[r2SCAN] CuTa2O6 [P42/mnm, no. 136]: unit cell volume = 204.7 Å³, number of atoms in the cell = 18
[r2SCAN+rVV10] TiTa3S8 [R3m, no. 160]: unit cell volume (hexagonal axes) = 706.7 Å³, number of atoms in the cell = 36
[r2SCAN+D4] BiVO2(SeO3)2 [P21/c, no. 14]: unit cell volume (Z = 8) = 1308 Å³
[HSE06+D3] TeBiCl [P3m1, no. 156]: unit cell volume = 100.9 Å³, number of formula units Z = 1, volume per atom = 33.65 Å³
[r2SCAN] AlB2As2Sb [P3m1, no. 156]: unit cell volume = 109.7 Å³, number of formula units Z = 1
[r2SCAN+U+rVV10] TiOI [Pmmn, no. 59]: unit cell volume (Z = 2) = 129.8 Å³, volume per atom = 21.64 Å³
[SevenNet-l3i5 (machine-learned potential)] ScFeCo2C [P4/mmm]: unit cell volume (Z = 1) = 56.22 Å³
[LDA] InBN2 [P-6m2, no. 187]: unit cell volume = 44.17 Å³, number of atoms in the cell = 4
[r2SCAN+D3] Na3WO4Cl [P4/nmm, no. 129]: unit cell volume = 289.8 Å³, number of formula units Z = 2, volume per atom = 16.10 Å³
[PBEsol] GaAl3As4 [R3m]: unit cell volume (hexagonal axes) = 558.3 Å³, number of atoms in the cell = 24
[MACE-MPA-0 (machine-learned potential)] TiNbB2 [Amm2]: unit cell volume (Z = 2) = 88.43 Å³, volume per atom = 11.05 Å³
[PET-OMat-S (machine-learned potential)] Cd2SbCl [P3m1, no. 156]: unit cell volume (4 atoms) = 123.5 Å³
[r2SCAN] LiZnI6Br [P1, no. 1]: unit cell volume (9 atoms) = 359.9 Å³
[r2SCAN] Am6VO12 [R-3, no. 148]: unit cell volume (hexagonal axes, 57 atoms) = 802.6 Å³, volume per atom = 14.08 Å³
[SG4] LaAgO2 [P2/c, no. 13]: unit cell volume (Z = 2) = 142.1 Å³
[PET-OMATPES (a learned potential that was trained on r2SCAN), at its own relaxed structure and not DFT's] AlOCl [Pmmn, no. 59]: unit cell volume = 91.02 Å³, number of formula units Z = 2, volume per atom = 15.17 Å³
[r2SCAN+rVV10] Ti2O3(SO4) [Ibam, no. 72]: unit cell volume (40 atoms) = 471.6 Å³
[GFN1-xTB (tight binding)] In5P2As2Sb [I-4m2]: unit cell volume (20 atoms) = 571.2 Å³
[r2SCAN+rVV10] FeCoPt2 [P4/mmm, no. 123]: unit cell volume (Z = 1) = 53.92 Å³
[MACE-MPA-0 (machine-learned potential)] ZrNbCN [R3m]: unit cell volume (hexagonal axes) = 141.8 Å³, number of atoms in the cell = 12, volume per atom = 11.81 Å³
[LDA] Ir2FeSn [Fm-3m, no. 225]: unit cell volume = 233.0 Å³, number of formula units Z = 4
[MS-PBEl] LaPtSb [I41md, no. 109]: unit cell volume (Z = 4) = 306.9 Å³
[r2SCAN] Sc2Pd3Sn2 [R3m]: unit cell volume (hexagonal axes, Z = 3) = 402.8 Å³
[r2SCAN] RbZr3C2O2 [P63/mmc]: unit cell volume (Z = 2) = 226.9 Å³, volume per atom = 14.18 Å³